DFT results

With r2SCAN meta-GGA, we obtain for CaC2-type barium peroxide (remark: doubtful: two programs disagree under PBEsol) a unit cell volume of 99.51 Å³, a number of atoms in the cell of 6 and a volume per atom of 16.59 Å³.
Calculations on F2 La2 Mn1 P2 (P-4m2) with r2SCAN meta-GGA yield a unit cell volume of 135.8 Å³, a number of formula units Z of 1 and a volume per atom of 19.40 Å³.
Calculations on Hf1 O8 Si1 Zr2 (I-4m2) with GGA-PBE yield a unit cell volume (24 atoms) of 298.4 Å³ and a volume per atom of 12.44 Å³.
Calculations on the lanthanum gallium telluride La2Ga2Te (R-3m) with r2SCAN+rVV10 yield a unit cell volume (hexagonal axes, Z = 3) of 415.4 Å³.
With DFT-LDA, we obtain for ikunolite (Bi4S3) a conventional cell volume (hexagonal axes) of 567.5 Å³, a number of formula units Z of 3 and a volume per atom of 27.02 Å³.
With r2SCAN meta-GGA, we obtain for mercury(II) molybdate (Pmn21) a cell volume V (Z = 2) of 189.8 Å³.
Calculations on the tantalum technetium arsenide TaTc2As (Fm-3m) with r2SCAN meta-GGA yield a volume of the unit cell (16 atoms) of 238.7 Å³.
Calculations on the Sr-La-Fe compound SrLaFe (Cmcm) with MACE-MPA-0 (machine-learned potential) yield a volume of the unit cell of 408.7 Å³ and a number of formula units Z of 4.
Calculations on Ge1 Ni4 Si3 (R3) with revTPSS yield a unit-cell volume (hexagonal axes) of 274.9 Å³ and a number of formula units Z of 3.
Calculations on the Ti-Au compound TiAu2 (I4/mmm) with TM yield a volume of the unit cell of 99.48 Å³ and a number of formula units Z of 2.
With r2SCAN+D3(BJ)-ATM+SOC, we obtain for Hf2ZnAl (Pmmm) a unit cell volume (Z = 1) of 71.76 Å³.
With r2SCAN+rVV10, we obtain for Hg4 Se3 Te1 (R3m) a unit cell volume (hexagonal axes) of 729.4 Å³ and a number of formula units Z of 3.
With MACE-MPA-0 (machine-learned potential), we obtain for the magnesium mercury telluride Mg3HgTe4 (P-43m) a unit cell volume of 282.6 Å³ and a number of formula units Z of 1.
Calculations on the Cr-Ag compound CrAg8 (I4/mmm) with r2SCAN meta-GGA yield a unit-cell volume (Z = 2) of 309.8 Å³.
With AM05, we obtain for the Ni-In-Sn compound Ni3In2Sn (P6/mmm) a unit cell volume of 100.1 Å³ and a number of atoms in the cell of 6.
Calculations on the rubidium antimonide Rb3Sb7 (R3) with r2SCAN+rVV10 yield a cell volume (hexagonal axes) of 1437 Å³ and a number of formula units Z of 3.